Formula	Theory	Remark	Result
MgS(100) covered by Mg4Ta2O9(0001)	r²SCAN+rVV10	-	work of separation (WoS) 0.651 J/m^2; minimum distance across the interface d_min 2.09 angstrom; interface dipole Δ -1.13 eV
ZnO(10-10) covered by RhF3(01-12)	r²SCAN+rVV10	-	work of separation (WoS) 1.38 J/m^2; minimum distance across the interface d_min 1.92 angstrom; interface dipole Δ 2.11 eV
BeO2H2(001) covered by Ar(111)	r²SCAN+rVV10	-	work of separation (WoS) 0.0949 J/m^2; minimum distance across the interface d_min 2.85 angstrom; interface dipole Δ -0.0866 eV
LaCuO2(01-12) covered by Sm2O2S(01-11)	r²SCAN+rVV10	-	work of separation (WoS) 1.10 J/m^2; minimum distance across the interface d_min 2.43 angstrom; interface dipole Δ 0.655 eV
HfS2(0001) covered by CaCd2Sb2(0001)	r²SCAN+rVV10	-	work of separation (WoS) 0.37 J/m^2; minimum distance across the interface d_min 2.87 angstrom; interface dipole Δ -0.69 eV
Ba2PbO4(001) covered by Ir(100)	r²SCAN+rVV10	this method failed a lab check: work of separation	work of separation (WoS) 1.72 J/m^2
KBr(100) covered by rhombohedral GeTe(11-20)	r²SCAN+rVV10	-	work of separation (WoS) 0.21 J/m^2; minimum distance across the interface d_min 3.48 angstrom
monoclinic MoO2(10-1) covered by RuO2(100)	r²SCAN+rVV10	-	work of separation (WoS) 2.84 J/m^2; minimum distance across the interface d_min 1.87 angstrom; Φ(RuO2) − Φ(MoO2) 0.96 eV
Bi2Se3(0001) covered by Ti3AlC(100)	r²SCAN+rVV10	this method failed a lab check: work of separation	work of separation (WoS) 2.22 J/m^2
GaAs(110) covered by Mg3Sb2(0001)	r²SCAN+rVV10	-	work of separation (WoS) 0.815 J/m^2; minimum distance across the interface d_min 2.58 angstrom; interface dipole Δ -1.22 eV
C2/c GdNbO4(110) on R-3m LiRhO2(0001)	r²SCAN+rVV10	-	work of separation (WoS) 1.82 J/m^2; minimum distance across the interface d_min 1.85 angstrom; interface dipole Δ 0.80 eV
WC(10-10) covered by FeRh(110)	r²SCAN+rVV10	-	work of separation (WoS) 4.45 J/m^2; minimum distance across the interface d_min 1.88 angstrom; Φ(FeRh) − Φ(WC) -0.578 eV
CdCl2(0001) covered by Mg(0001)	r²SCAN+rVV10	this method failed a lab check: work of separation	work of separation (WoS) 0.167 J/m^2
P(010) covered by Ca3WO6(010)	r²SCAN+rVV10	-	work of separation (WoS) 0.603 J/m^2; minimum distance across the interface d_min 1.69 angstrom; interface dipole Δ -1.64 eV
R-3m RbLuO2(10-14) on P4mm BaTiO3(210)	r²SCAN+rVV10	-	work of separation (WoS) 1.30 J/m^2; minimum distance across the interface d_min 1.84 angstrom; interface dipole Δ -1.45 eV
Os(0001) in contact with rock salt-type MgO(001)	r²SCAN+rVV10	this method failed a lab check: a work of adhesion's change between two substrates	interfacial cleavage energy 0.730 J/m^2; work of adhesion (capped at twice the metal surface energy) 0.726 J/m^2; equilibrium contact angle 143 °
ScAl3N4(010) [wurtzite (11-20)] covered by monoclinic MoO2(10-1)	r²SCAN+rVV10	this method failed a lab check: work of separation	work of separation (WoS) 2.11 J/m^2
Pd(001) on Sr-ended SrSnO3(010) (orthorhombic perovskite structure)	r²SCAN+rVV10	this method failed a lab check: a work of adhesion's change between two substrates	interfacial cleavage energy 1.14 J/m^2; work of adhesion (capped at twice the metal surface energy) 1.14 J/m^2; equilibrium contact angle 117 °
Ca3AsN(100) covered by PbTe(110)	r²SCAN+rVV10	-	work of separation (WoS) 1.08 J/m^2; minimum distance across the interface d_min 2.92 angstrom
MgAl2O4(110) covered by Pd7Se2(001)	r²SCAN+rVV10	this method failed a lab check: work of separation	work of separation (WoS) 1.08 J/m^2
Fm-3m Ag(100) on F-43m ScPdSb(100)	r²SCAN+rVV10	this method failed a lab check: work of separation	work of separation (WoS) 1.69 J/m^2
Ag3AsS3(11-20) covered by TiC(100)	r²SCAN+rVV10	this method failed a lab check: work of separation	work of separation (WoS) 0.973 J/m^2
PtS(110) covered by orthorhombic BiVO4(001)	r²SCAN+rVV10	-	work of separation (WoS) 0.67 J/m^2; minimum distance across the interface d_min 2.08 angstrom; interface dipole Δ 0.03 eV
P63/mmc C(0001) on F-43m AgI(110)	r²SCAN+rVV10	this method failed a lab check: work of separation	work of separation (WoS) 0.184 J/m^2
SiC(110) [F-43m] covered by TiS2(0001)	r²SCAN+rVV10	-	work of separation (WoS) 0.824 J/m^2; minimum distance across the interface d_min 1.84 angstrom; interface dipole Δ 1.51 eV
CuInS2(110) covered by GaAs(110)	r²SCAN+rVV10	-	work of separation (WoS) 1.46 J/m^2; minimum distance across the interface d_min 2.34 angstrom; interface dipole Δ -0.119 eV
P-6m2 NbN(10-10) on R-3m Ba3V2O8(0001), fit 2	r²SCAN+rVV10	this method failed a lab check: work of separation	work of separation (WoS) 0.382 J/m^2
CsS(101) covered by Ba2Nb5O9(001)	r²SCAN+rVV10	this method failed a lab check: work of separation	work of separation (WoS) 0.831 J/m^2
P63/mmc Sr(0001) on F-43m GaP(110)	r²SCAN+rVV10	this method failed a lab check: work of separation	work of separation (WoS) 1.52 J/m^2
Cmc21 WP2(010) on I41md NbP(101)	r²SCAN+rVV10	-	work of separation (WoS) 2.02 J/m^2; minimum distance across the interface d_min 2.10 angstrom; Φ(WP2) − Φ(NbP) 0.574 eV
Co(0001) on ZnGa2O4(001) (spinel structure)	r²SCAN+rVV10	this method failed a lab check: a work of adhesion's change between two substrates	interfacial cleavage energy 1.38 J/m^2; work of adhesion (capped at twice the metal surface energy) 1.38 J/m^2; equilibrium contact angle 117 °
K(110) in contact with C-terminated tungsten carbide-type WC(0001)	r²SCAN+rVV10	-	interfacial cleavage energy 1.77 J/m^2; work of adhesion (capped at twice the metal surface energy) 0.26 J/m^2; equilibrium contact angle 0 °; interface distance d_int 2.18 angstrom